DFT results

Zr₄PdAs (space group P4/mcc, no. 124) / DFT (r2SCAN) / width of hyperbolic range: 0.00 eV / mean interband ε2 from 800 to 2500 nm: 48
Fe₃Cu (space group Cmmm, no. 65) / DFT (r2SCAN) / width of hyperbolic range: 0.00 eV / mean interband ε2 from 800 to 2500 nm: 29
Zn₆Sb (space group P4/mmm, no. 123) / DFT (r2SCAN) / width of hyperbolic range: 0.00 eV / mean interband ε2 from 800 to 2500 nm: 53
CaLa3Y2Se6 (space group C2/m) / r2SCAN+rVV10 / width of hyperbolic range: 0.00 eV / mean interband ε2 from 800 to 2500 nm: 7.8
Mg3Cu8Ga (space group R3m) / DFT (r2SCAN) / width of hyperbolic range: 0.00 eV / mean interband ε2 from 800 to 2500 nm: 34
Pt₄GeSi (space group P4/mmm, no. 123) / DFT (r2SCAN) / width of hyperbolic range: 0.00 eV / mean interband ε2 from 800 to 2500 nm: 15
Lu₃NiRh₂ (space group P4/mmm, no. 123) / DFT (r2SCAN) / width of hyperbolic range: 0.00 eV / mean interband ε2 from 800 to 2500 nm: 33
Pt3InGa2 (space group P21/m) / DFT (r2SCAN) / width of hyperbolic range: 0.00 eV / mean interband ε2 from 800 to 2500 nm: 28
Sr₃La₂Pt₄Zn₂ (space group P-3m1, no. 164) / r2SCAN+rVV10 / width of hyperbolic range: 0.00 eV / mean interband ε2 from 800 to 2500 nm: 33
AgZn₂ (space group Cm, no. 8) / DFT (r2SCAN) / width of hyperbolic range: 0.00 eV / mean interband ε2 from 800 to 2500 nm: 26
Mg₆Zn₅Al (space group Cmmm, no. 65) / DFT (r2SCAN) / width of hyperbolic range: 0.00 eV / mean interband ε2 from 800 to 2500 nm: 56
Cu₅Si (pentacopper silicide) (space group P4/mmm, no. 123) / DFT (r2SCAN) / width of hyperbolic range: 0.00 eV / mean interband ε2 from 800 to 2500 nm: 44
LaMn₂Al₂C (space group P4/mmm, no. 123) / DFT (r2SCAN) / width of hyperbolic range: 0.00 eV / mean interband ε2 from 800 to 2500 nm: 31
Rh2PdAl8 (space group P-1) / DFT (r2SCAN) / width of hyperbolic range: 0.00 eV / mean interband ε2 from 800 to 2500 nm: 34
Ba₂IrPt₃Sb₄ (space group P-4m2, no. 115) / DFT (r2SCAN) / width of hyperbolic range: 0.00 eV / mean interband ε2 from 800 to 2500 nm: 25
Y8AsP3S4 (space group R-3m) / DFT (r2SCAN) / width of hyperbolic range: 0.00 eV / mean interband ε2 from 800 to 2500 nm: 2.0
SrMg₆In₂ (space group P4/mmm, no. 123) / DFT (r2SCAN) / width of hyperbolic range: 0.00 eV / mean interband ε2 from 800 to 2500 nm: 44
NaAg₅Br₈ (space group I-4, no. 82) / r2SCAN+rVV10 / width of hyperbolic range: 0.00 eV / mean interband ε2 from 800 to 2500 nm: 5.2
La₅AuGa₄ (space group P4/mmm, no. 123) / DFT (r2SCAN) / width of hyperbolic range: 0.00 eV / mean interband ε2 from 800 to 2500 nm: 43
Sc3ZrCu2 (space group P4mm) / DFT (r2SCAN) / width of hyperbolic range: 0.00 eV / mean interband ε2 from 800 to 2500 nm: 39
CeNi₂Ge₂ (space group I4/mmm, no. 139) / DFT (r2SCAN) / width of hyperbolic range: 0.00 eV / mean interband ε2 from 800 to 2500 nm: 34
BaScPt₂Al (space group I-4m2, no. 119) / DFT (r2SCAN) / width of hyperbolic range: 0.00 eV / mean interband ε2 from 800 to 2500 nm: 27
RhCu₂Zn (space group I-4m2, no. 119) / DFT (r2SCAN) / width of hyperbolic range: 0.00 eV / mean interband ε2 from 800 to 2500 nm: 23
La₂Pd₅Zn₃ (space group Ibam, no. 72) / DFT (r2SCAN) / width of hyperbolic range: 0.00 eV / mean interband ε2 from 800 to 2500 nm: 37
SrMg₆Sn₆ (space group Immm, no. 71) / DFT (r2SCAN) / width of hyperbolic range: 0.00 eV / mean interband ε2 from 800 to 2500 nm: 41
ZrNb₂Ge (space group Cmcm, no. 63) / DFT (r2SCAN) / width of hyperbolic range: 0.00 eV / mean interband ε2 from 800 to 2500 nm: 47
HfTa₅Nb₆ (space group Immm, no. 71) / DFT (r2SCAN) / width of hyperbolic range: 0.00 eV / mean interband ε2 from 800 to 2500 nm: 26
Sc₂MgZr₂ (space group P-3m1, no. 164) / DFT (r2SCAN) / width of hyperbolic range: 0.00 eV / mean interband ε2 from 800 to 2500 nm: 47
BaMgPt (space group P4/nmm, no. 129) / DFT (r2SCAN) / width of hyperbolic range: 0.00 eV / mean interband ε2 from 800 to 2500 nm: 32
La₂RuCuZn (space group P2₁/m, no. 11) / DFT (r2SCAN) / width of hyperbolic range: 0.00 eV / mean interband ε2 from 800 to 2500 nm: 44
InTeS (space group Cmcm) / r2SCAN+rVV10 / width of hyperbolic range: 1.21 eV / mean interband ε2 from 800 to 2500 nm: 1.9
Ca₃Pt₄Ge₄ (space group Immm, no. 71) / DFT (r2SCAN) / width of hyperbolic range: 0.51 eV / mean interband ε2 from 800 to 2500 nm: 36